Computed values

| crystal | space group | method | result |
|---|---|---|---|
| tetragonal Ti3Zn2Al | P4/mmm | r2SCAN meta-GGA | modulus of the aluminum nuclear quadrupole coupling e²Qq/h 8.93 MHz; highest NQR transition frequency for Al 2.68 MHz |
| hexagonal Sc6MnAl2 | P-62m | r2SCAN meta-GGA | modulus of the aluminum nuclear quadrupole coupling e²Qq/h 12.8 MHz; highest NQR transition frequency for Al 3.85 MHz |
| triclinic C24H16Cl4I2N4O4Ru2 | P-1 | r²SCAN+rVV10 | modulus of the iodine nuclear quadrupole coupling e²Qq/h 2064 MHz; highest NQR transition frequency for I 619 MHz |
| orthorhombic ZrNiRhAu | Pmmm | r2SCAN meta-GGA | modulus of the nickel nuclear quadrupole coupling e²Qq/h 10.8 MHz; highest NQR transition frequency for Ni 5.67 MHz; electric field gradient Vzz at Rh -9.66 ×10²¹ V/m²; asymmetry parameter of the electric field gradient at Rh 0.34 |
| tetragonal Ca2Rh4GaSn3 | P-4m2 | r2SCAN meta-GGA | modulus of the gallium nuclear quadrupole coupling e²Qq/h 3.44 MHz; highest NQR transition frequency for Ga 1.72 MHz |
| Ba2(HF)3(AsF6)(BF4)2F | P63/mmc | r2SCAN meta-GGA | modulus of the boron nuclear quadrupole coupling e²Qq/h 0.126 MHz; highest NQR transition frequency for B 0.063 MHz; electric field gradient Vzz at As 0.073 ×10²¹ V/m²; asymmetry parameter of the electric field gradient at As 0.00; modulus of the arsenic nuclear quadrupole coupling e²Qq/h 0.551 MHz; highest NQR transition frequency for As 0.275 MHz |
| monoclinic BaInF6 | P2/c | r2SCAN meta-GGA | modulus of the indium nuclear quadrupole coupling e²Qq/h 199 MHz; highest NQR transition frequency for In 33.1 MHz |
| orthorhombic Sc3Al2B2 | Cmmm | r2SCAN meta-GGA | modulus of the boron nuclear quadrupole coupling e²Qq/h 0.574 MHz; highest NQR transition frequency for B 0.289 MHz |